First-principles data

Compound & Symmetry & System & Functional & Result \\
\hline
SrIr6In6 & Immm, orthorhombic & - & DFT-r2SCAN & small-sphere absorption in water over the 400–700 nm range 21 μm²/μm³; small-sphere absorption in water over the 700–1350 nm range 5.4 μm²/μm³ \\
As2O5 & P41212, tetragonal & - & DFT-HSE06 & calculated Eg^dir 3.66 eV \\
NiGaV3Se8 & R3m, rhombohedral & - & DFT-r2SCAN & averaged Ni self-IFC 104 N/m; averaged Ga self-IFC 145 N/m; averaged V self-IFC 152 N/m; averaged Se self-IFC 125 N/m \\
BaSrGa6Al2 & P4mm, tetragonal & superlattice with a 1 + 1 repeat & vdW-DF & N(E) within ~0.4 eV of EF 0.283 states/eV per atom \\